Simulation summary

Q: What does DFT (PBEsol) give for PdIn [Pm-3m]?
A: The unit cell volume (Z = 1) is 34.27 Å³.

Task: estimate the DFT (r2SCAN) result for NpLi2O4 [Pnma, No. 62].
Answer: unit cell volume 319.8 Å³ and number of atoms in the cell 28

Q: What does DFT (r2SCAN) give for ReHfB4 [Pbam, No. 55]?
A: The volume of the conventional unit cell (24 atoms) is 229.9 Å³ and the volume per atom is 9.580 Å³.

Task: estimate the CHGNet 0.3.0 (machine-learned potential) result for Bi2SbS2 [C2/m, No. 12].
Answer: conventional cell volume 592.1 Å³ and number of formula units Z 4

Task: estimate the DFT (PBE) result for Nb6Si2CN3 [Amm2].
Answer: cell volume V (24 atoms) 315.7 Å³ and volume per atom 13.15 Å³

Task: estimate the DFT (r2SCAN) result for PbAl2O4 [Ama2].
Answer: cell volume V 398.4 Å³ and number of atoms in the cell 28

Q: What does r²SCAN+rVV10 give for VRuO5 [P2_1/c, No. 14]?
A: The volume of the unit cell (Z = 4) is 288.4 Å³.

Q: What does r²SCAN+rVV10 give for Cr3Si11O16Se9 [C2/m]?
A: The conventional cell volume (156 atoms) is 2746 Å³.

Task: estimate the DFT (r2SCAN) result for AlKICl3 [Pnma, No. 62].
Answer: volume of the conventional unit cell 801.4 Å³ and number of formula units Z 4

Task: estimate the rigid-ion Morse (force field) result for Ca2GeO4 (dicalcium germanate) [P2_1/c, No. 14].
Answer: unit cell volume (Z = 4) 372.0 Å³ and volume per atom 13.28 Å³

Task: estimate the PET-MAD-S 1.6+D3(BJ) (machine-learned potential) result for Bi2TeI [R-3m, No. 166].
Answer: volume of the conventional unit cell (hexagonal axes) 908.0 Å³ and number of atoms in the cell 24

Q: What does DFT (PBEsol) give for Ga3Pd2RhY3 [P-62m, No. 189]?
A: The unit cell volume (Z = 1) is 170.0 Å³.

Q: What does PET-OMAD-S (machine-learned potential) give for InGa4Al2N7 [R3m]?
A: The volume of the unit cell (hexagonal axes) is 490.5 Å³ and the number of formula units Z is 3.

Task: estimate the r²SCAN+rVV10 result for ScInAsCl [R3m, No. 160].
Answer: cell volume (hexagonal axes) 349.2 Å³ and number of formula units Z 3

Task: estimate the MACE-MPA-0 (machine-learned potential) result for MgInBr2Cl [P4/mmm].
Answer: cell volume V 142.9 Å³ and number of formula units Z 1

Task: estimate the DFT (r2SCAN) result for Zr4SiC2S [P-6m2, No. 187].
Answer: volume of the conventional unit cell (8 atoms) 127.1 Å³